First-principles data

Calculations on a substitutional Fe impurity at the K site (Fe_K) in monoclinic K3BAs2 (space group C2/c, No. 15) (8f (0.2, 0.45, 0.98), growth conditions giving the lowest defect formation energy) with r2SCAN+rVV10 with HSE06 band edges yield a formation energy for E_F in the middle of the band gap of 3.09 eV.
With r2SCAN meta-GGA, we obtain for La2NiPdAs2 (space group P-6m2) a mean Bader charge on lanthanum atoms of 1.61 e, a mean Bader charge on nickel atoms of -0.37 e, a mean Bader charge on palladium atoms of -0.68 e and a mean Bader charge on arsenic atoms of -1.08 e.
Calculations on n-type carriers in γ-Ba4Ta2O9 (space group P63/m, No. 176) with r2SCAN with spin–orbit coupling yield a S at carrier concentration 1e+18 cm⁻³ and T = 300 K of -615 μV K⁻¹, a S at carrier concentration 1e+19 cm⁻³ and T = 300 K of -417 μV K⁻¹, a S at carrier concentration 1e+20 cm⁻³ and T = 300 K of -224 μV K⁻¹ and a S at carrier concentration 1e+21 cm⁻³ and T = 300 K of -62 μV K⁻¹.
With r2SCAN+rVV10, we obtain for Cu (111) (Fm-3m) on an Y2Si2O7 (110) (C2/m) substrate (remark: this method failed a lab check: work of separation) a work of interfacial separation of 0.897 J m-2.
With r2SCAN+U, we obtain for V4O9 (space group Pnma) (remark: the magnetic order is undecided) a net magnetic moment μ of 0.15 Bohr magnetons per atom.
Calculations on tetragonal SrCa2Au2 (space group P4/mbm, No. 127) with r2SCAN meta-GGA yield a mean Bader charge on strontium atoms of 0.90 e, a mean Bader charge on calcium atoms of 1.34 e and a mean Bader charge on gold atoms of -1.80 e.
With r2SCAN+rVV10, we obtain for Bi2Te3 on In2Se3-down a binding energy between the layers of 12.6 meV/Å^2, an interlayer distance of 3.59 Å and an interface dipole of 0.000273 eV.
With r2SCAN+U, we obtain for Fe7(HPO4)4(PO4)2 (space group P-1) an opposite-spin valence band edge below the VBM of 0.15 eV and a width of the fully spin-polarized energy window above the CBM of 0.14 eV.
With r2SCAN meta-GGA, we obtain for a substitutional Li impurity at the Al site (Li_Al) in alpha-Al2O3 (space group R-3c, No. 167) (remark: the host may rearrange around Li_Al(+1)) a (+/0) CTL above the VBM of 0.03 eV.
With r2SCAN+rVV10, we obtain for tetragonal ErW(CN)8·4H2O (space group P4/nmm, No. 129) a hydrogen electric field gradient (V_zz) of 3.52 ×10²¹ V/m², an EFG asymmetry (H) of 0.14, a magnitude of the H quadrupole coupling constant of 0.243 MHz and a frequency of the uppermost H NQR line of 0.191 MHz.
Calculations on monoclinic ZrVS4 (space group C2/m, No. 12) with r2SCAN+rVV10 yield a mean Bader charge on zirconium atoms of 2.13 e, a mean Bader charge on vanadium atoms of 1.62 e and a mean Bader charge on sulfur atoms of -0.94 e.
With DD-RSH-CAM, we obtain for C on As's site in Ca3Cu2Zn2As4 (space group P-3m1) (site 2d at 1/3 2/3 0.39) a (0/-) CTL above the VBM of 0.00 eV and a (0/-) CTL below the CBM of 0.77 eV.
Calculations on monoclinic PtCu6Ga2 (space group C2/c, No. 15) with r2SCAN meta-GGA yield a gallium electric field gradient (V_zz) of -4.05 ×10²¹ V/m², an EFG asymmetry (Ga) of 0.16, a magnitude of the Ga quadrupole coupling constant of 16.8 MHz and a frequency of the uppermost Ga NQR line of 8.42 MHz.
With r2SCAN meta-GGA, we obtain for cubic Co7Pd (space group Fm-3m, No. 225) an ω_p of 6.56 eV, a v_F,rms of 4.91 ×10⁵ m/s, a ρ·λ of 8.28 ×10⁻¹⁶ Ω m² and a degree of spin polarization of the current of 63 %.
With r2SCAN meta-GGA, we obtain for MnScN2 (space group P4/mmm) an atomic volume of 10.4 Å^3/atom.
With r2SCAN meta-GGA, we obtain for Ta4SnC2As (space group P-6m2) a theoretical band gap with SOC of 0.00 eV.
Calculations on orthorhombic BaZn2O3 (space group Immm, No. 71) with HSE06 hybrid DFT yield a theoretical energy band gap of 3.16 eV.
With r2SCAN meta-GGA, we obtain for Nb0.3Cu0.2Ni0.2Ti0.15Zr0.15 amorphous alloy (remark: a learned potential made the glass) a c_v (harmonic, 100 K) of 0.220 J g⁻¹ K⁻¹, a c_v (harmonic, 150 K) of 0.275 J g⁻¹ K⁻¹, a c_v (harmonic, 200 K) of 0.301 J g⁻¹ K⁻¹, a c_v (harmonic, 250 K) of 0.314 J g⁻¹ K⁻¹, a c_v (harmonic, 300 K) of 0.322 J g⁻¹ K⁻¹ and a c_v (harmonic, 400 K) of 0.330 J g⁻¹ K⁻¹.
With r2SCAN meta-GGA, we obtain for orthorhombic Y3VO7(0 1 1) (space group C2221, No. 20) (outermost layer O, subsurface O, O and 3 O) a surface energy per unit area of 0.81 J m-2.
With r2SCAN meta-GGA, we obtain for monoclinic CuPtTeO6 (space group C2/c, No. 15) (at T = 600 K) a median speed of the phonons responsible for heat conduction along the hardest heat-flow direction of 1.3 km s⁻¹ and a median phonon lifetime (heat-carrying modes, minimum-κ direction) of 6.1 ps.
With r2SCAN with spin–orbit coupling, we obtain for orthorhombic CaGeSe2 (space group Pmc21, No. 26) a r2SCAN+SOC band gap of 0.74 eV.
With r2SCAN+rVV10, we obtain for monoclinic Ba2In2Bi2As (space group C2/m, No. 12) an arsenic electric field gradient (V_zz) of 19.9 ×10²¹ V/m², an EFG asymmetry (As) of 0.05, a magnitude of the As quadrupole coupling constant of 150 MHz and a frequency of the uppermost As NQR line of 74.9 MHz.
With HSE06 hybrid DFT, we obtain for monoclinic AuSeO3 (space group P21/m, No. 11) a theoretical energy band gap of 0.00 eV.
With r2SCAN meta-GGA, we obtain for tetragonal RhNbO4 (space group I41md, No. 109) a single-crystal elastic constant C11 of 497 GPa, a single-crystal elastic constant C12 of 32.8 GPa, a single-crystal elastic constant C13 of 184 GPa, a single-crystal elastic constant C33 of 365 GPa, a single-crystal elastic constant C44 of 90.5 GPa and a single-crystal elastic constant C66 of 31.2 GPa.
Calculations on p-type transport in monoclinic C6H4Ag2N4 (space group P21/c, No. 14) with r2SCAN with spin–orbit coupling yield a S at carrier concentration 1e+18 cm⁻³ and T = 300 K of 638 μV K⁻¹, a S at carrier concentration 1e+19 cm⁻³ and T = 300 K of 440 μV K⁻¹, a S at carrier concentration 1e+20 cm⁻³ and T = 300 K of 248 μV K⁻¹ and a S at carrier concentration 1e+21 cm⁻³ and T = 300 K of 96 μV K⁻¹.
Calculations on rock-salt BaS with MACE-MPA-0 (machine-learned potential) yield a modulus of rigidity (Hill average) of 25.58 GPa, an aggregate Young's modulus Y (VRH) of 64.32 GPa, a single-crystal elastic constant C11 of 89.91 GPa, a single-crystal elastic constant C12 of 21.35 GPa, a single-crystal elastic constant C44 of 20.99 GPa and a ν (Hill average) of 0.258.
With r2SCAN meta-GGA, we obtain for monoclinic IrSb2 (space group P21/c, No. 14) a bulk modulus B_0 of 129 GPa.
Calculations on a-Ge0.21Te0.35S0.44 with r2SCAN+rVV10 (remark: a learned potential made the glass; the alloy has partly unmixed; this method failed its lab check; its conductivities tend to be low) yield an Allen–Feldman (AF) thermal conductivity at T = 300 K of 0.149 W/(m K) and a 300 K thermal diffusivity of 0.121 mm²/s.
Calculations on langasite-type Ca3Ga3TaSi2O14(10-10) (outermost layer O, subsurface Ca) with r2SCAN meta-GGA yield an E − E_VBM of occupied surface states of 1.22 eV and a tensile surface stress τ averaged over in-plane directions of -1.0 N/m.
Calculations on triclinic Co2MnTi3(PO4)6 (space group P1, No. 1) with r2SCAN+U yield a hull distance of 29 meV atom⁻¹ and a ρ_calc of 3.35 g/cm^3.
Calculations on Cs2YF5 (space group P4/mmm) with r2SCAN meta-GGA yield a m_e* in the ab plane of 0.53 m0 and an electron effective mass m_e* along the c direction of 0.69 m0.
Calculations on Pb7Si (space group R3m) with DFT (PBEsol) yield a bulk modulus B_0 of 33 GPa.